First-principles data

pyrite-type rhodium ditelluride by phonons alone in r2SCAN, at 300 K => r2SCAN electron mean free path at 300 K 4.0 nm
Ca2Pd2Si(010) slab (Fdd2, orthorhombic), outermost layer half a plane of Si, subsurface Ca by r2SCAN => perpendicular relaxation of the outermost silicon atoms away from the slab's central plane -0.28 Å
CaAgSb (Pnma), electrons by HSE06+SOC => S (300 K, doping 1e+18 cm⁻³) -491 μV K⁻¹, S (300 K, doping 1e+19 cm⁻³) -297 μV K⁻¹, S (300 K, doping 1e+20 cm⁻³) -124 μV K⁻¹, S (300 K, doping 1e+21 cm⁻³) -36 μV K⁻¹
CaPb2MoO6 (C2/m, monoclinic) by PBEsol => heat of formation -1.94 eV per atom
Sr3RhZn3 (C2/m) by r2SCAN => ħω_p 2.83 eV, root-mean-square Fermi velocity 3.57 ×10⁵ m/s, resistivity–mean free path product (ρλ) 24.9 ×10⁻¹⁶ Ω m², minimum plasma frequency 2.20 eV, maximum plasma frequency 3.27 eV, ρλ along the most favorable axis 19.9 ×10⁻¹⁶ Ω m²
ordered Ge0.5Si0.5O2 (Fdd2, orthorhombic), uniaxial strain ε = +3% along [001] by vdW-DF-cx => electron effective mass 0.56 m₀
Sc5Bi3S(11-22) slab (P6_3/mcm, hexagonal), outermost layer Bi, subsurface 2 Sc by r2SCAN => work function 3.53 eV
fergusonite lutetium orthotantalate (C2/c, monoclinic), native Ta interstitial by r2SCAN with HSE06 band edges => ZPL for capture of a valence-band hole (initial charge state +3) 2.92 eV, reorganization energy for hole capture by the q = +3 defect 0.96 eV, mean phonon energy of the q → q + 1 hole-capture transition with q = +3 56 meV, lower limit of the Huang-Rhys parameter for hole capture at q = +3 17.2, peak emission energy Eem for hole capture at charge +3 (if radiative) 1.96 eV
ScAlO3(100) with a RuGe(110) overlayer by r2SCAN+rVV10 with HSE06 band edges => valence band offset of the film with respect to the substrate 3.62 eV, conduction band offset of the film with respect to the substrate -2.37 eV
RhZnSn4 (I4/mcm, tetragonal) by r2SCAN => Vzz(Sn) 4.00 ×10²¹ V/m², EFG asymmetry parameter η at the Sn site 0.80
amorphous Ge–Se (14 at.% Ge and 86 at.% Se) by r2SCAN with HSE06's shift (remark: a learned potential made the glass; this method failed a lab check: Tauc gap, between like materials) => computed E_Tauc 1.613 eV
BaZn3(BO3)2F2(10-10) slab (P-3, trigonal), outermost layer half a plane of BaZn, subsurface O by r2SCAN => surface energy γ 0.98 J/m2
Hg2PuCl8 (P-1, triclinic) by HSE06 => computed Eg^dir 2.19 eV
wurtzite-stannite Cu2MgSiSe4 by r2SCAN shifted to the HSE06 gap => refractive index in the long-wavelength limit 2.55, optical dielectric constant 6.53, n at 589 nm 2.80, Δn (long-wavelength limit) 0.074, optical birefringence at 589 nm 0.062, direct absorption onset at α = 1 μm⁻¹ 2.30 eV
SrCuZn2 (R-3m) by r2SCAN => worst-axis ρ0λ 31.6 ×10⁻¹⁶ Ω m²
AcMo(BO3)2 (R-3, rhombohedral) by r2SCAN+U => asymptotic Curie temperature 11 K
NiAs-type NbS (P63/mmc) by r2SCAN => electronic DOS at the Fermi energy 0.68 per eV per atom
Ba3HfMn2O9 (P-3m1, trigonal), sheared by +3% between the [0001] and [11-20] axes by r2SCAN => largest on-site spin moment 2.761 μ_B, E_strained − E_unstrained 3.969 meV atom⁻¹, τ 3.346 GPa
quadruple perovskite NdCu3Fe4O12 by r2SCAN+U (remark: 4f levels left out) => computed E_gap 1.00 eV
At2Cl (C2, monoclinic) by r2SCAN+rVV10 => n-type DOS effective mass 1.5 m₀, 300 K effective density of conduction-band states NC 4.7e+19 per cm³, ΔE to next CB 0.21 eV, mh* 2.0 m₀, valence-band density-of-states effective mass 6.7 m₀, effective DOS Nv (T = 300 K) 4.4e+20 per cm³
ordered Mg0.75Hg0.25S (Cmmm, orthorhombic) by HISS => volume per atom 18.4 Å³/atom
HgCd7S6Se2 (P3m1) by r2SCAN => volumetric mass density 5.263 g/cm^3, mean nearest-neighbour (NN) spacing 2.562 Å, lattice parameter along the a axis 4.209 Å, cell parameter along the c axis 27.51 Å, ⟨dNN⟩ (Cd site, 4-fold coordination) 2.579 Å
Y3Mn2N6 (I4/mmm, tetragonal) by r2SCAN => mean Bader atomic volume of yttrium 12.7 Å³, mean Bader atomic volume of manganese 7.7 Å³, mean Bader atomic volume of nitrogen 13.1 Å³
PbZrO4 (P2/c, monoclinic), temperature: 300 by r2SCAN => r2SCAN BTE lattice thermal conductivity along c at 300 K 10.36 W/(m K)